Computed values

1. Co₃Al₂Si (space group P4/mmm): r2SCAN meta-GGA energy above hull 10 meV/atom, cohesive energy 4.86 eV/atom, states at Fermi level 0.34 per eV per atom, unenhanced Sommerfeld coefficient 4.80 mJ/(mol K²), density 6.50 g/cm³
2. Ti₈C₃N (space group P6₃mc): r2SCAN meta-GGA energy above hull 39 meV/atom, cohesive energy 6.32 eV/atom, states at Fermi level 0.58 per eV per atom, unenhanced Sommerfeld coefficient 16.3 mJ/(mol K²), density 4.62 g/cm³
3. MoWO₅ (space group Amm2): PBEsol+DMFT electronic heat capacity coefficient γ 8.848 mJ/(mol K²)
4. Ba10Bi4O3 (space group I4/mmm): r2SCAN+rVV10 isochoric heat capacity (50 K) 253 J/(mol K), isochoric heat capacity (100 K) 350 J/(mol K), isochoric heat capacity (200 K) 400 J/(mol K), isochoric heat capacity (298 K) 413 J/(mol K), isochoric heat capacity (600 K) 422 J/(mol K), isochoric heat capacity (1000 K) 423 J/(mol K)
5. RhPdNiAl (space group F4̄3m), (110) surface, 4.2 Å slab: PBEsol+DMFT electronic heat capacity coefficient γ 45.92 mJ/(mol K²)
6. amorphous Te-Sn (11 at.% Sn, balance Te): r2SCAN+rVV10 (remark: a learned potential made the glass) vibrational entropy at 300 K 6.24 k_B per atom, zero-point energy 15.7 meV/atom
7. TaCoCu₂ (space group Pmmn): PBEsol+DMFT electronic heat capacity coefficient γ 4.760 mJ/(mol K²)
8. LuNi4Au (space group F-43m): PBEsol+DMFT electronic heat capacity coefficient γ 26.946 mJ/(mol K²)
9. Ti₆IrCu (space group I4/mmm): r2SCAN meta-GGA energy above hull 44 meV/atom, cohesive energy 5.20 eV/atom, states at Fermi level 0.97 per eV per atom, unenhanced Sommerfeld coefficient 18.32 mJ/(mol K²), density 7.16 g/cm³, formation energy with spin-orbit coupling -0.307 eV/atom
10. Sc₄SiS₃ (space group I4/mmm): r2SCAN meta-GGA energy above hull 0.0 meV/atom, cohesive energy 5.52 eV/atom, states at Fermi level 0.37 per eV per atom, unenhanced Sommerfeld coefficient 6.96 mJ/(mol K²), density 3.43 g/cm³
11. Ca2SnTe3 (space group Immm): r2SCAN+rVV10 isochoric heat capacity (50 K) 76.2 J/(mol K), isochoric heat capacity (100 K) 120.6 J/(mol K), isochoric heat capacity (200 K) 141.0 J/(mol K), isochoric heat capacity (298 K) 145.8 J/(mol K), isochoric heat capacity (600 K) 148.8 J/(mol K), isochoric heat capacity (1000 K) 149.4 J/(mol K)
12. beta-MgMoO₄: r2SCAN meta-GGA vibrational entropy (50 K) 9.0 J/(mol K), vibrational entropy (100 K) 30.6 J/(mol K), vibrational entropy (200 K) 78.0 J/(mol K), vibrational entropy (298 K) 117.6 J/(mol K), vibrational entropy (600 K) 204.0 J/(mol K), vibrational entropy (1000 K) 275.4 J/(mol K); vs observed: standard entropy 118.8 J/(mol K) (298 K)
13. Co₆PtPd (space group P4/mmm): PBEsol+DMFT electronic heat capacity coefficient γ 138.96 mJ/(mol K²)
14. CaRhF₆ (space group R3̄): r2SCAN meta-GGA vibrational entropy (50 K) 24.8 J/(mol K), vibrational entropy (100 K) 67.2 J/(mol K), vibrational entropy (200 K) 147.2 J/(mol K), vibrational entropy (298 K) 209.6 J/(mol K), vibrational entropy (600 K) 336.0 J/(mol K), vibrational entropy (1000 K) 434.4 J/(mol K)
15. Ba8In2Bi (space group C2/m): r2SCAN meta-GGA energy above hull 36 meV/atom, cohesive energy 2.62 eV/atom, states at Fermi level 0.47 per eV per atom, unenhanced Sommerfeld coefficient 12.2 mJ/(mol K²), density 4.80 g/cm³, formation energy with spin-orbit coupling -0.495 eV/atom
16. YTiSi₂O₇ (space group C2): r2SCAN+U isochoric heat capacity (50 K) 20 J/(mol K), isochoric heat capacity (100 K) 66 J/(mol K), isochoric heat capacity (200 K) 139 J/(mol K), isochoric heat capacity (298 K) 184 J/(mol K), isochoric heat capacity (600 K) 241 J/(mol K), isochoric heat capacity (1000 K) 261 J/(mol K)